Simulation summary

Compound & Space group & Method & Result \\
\hline
Na4EuGe2Te6 & C2 & r2SCAN+rVV10 & unsigned on-site spin magnetic moment (Eu, w/ SOC) 6.82 μB \\
Li₂PaI₆ & #163 & r2SCAN+rVV10 & unsigned on-site spin magnetic moment (Pa, w/ SOC) 0.96 μB \\
RbAgPuS₃ & #11 & r2SCAN+rVV10 & unsigned on-site spin magnetic moment (Pu, w/ SOC) 3.85 μB; net μ_spin (SOC) 3.87 μB per formula unit \\
PuO₂(O₂)·4H₂O & #15 & r2SCAN+rVV10 & unsigned on-site spin magnetic moment (Pu, w/ SOC) 1.54 μB; net μ_spin (SOC) 1.87 μB per formula unit \\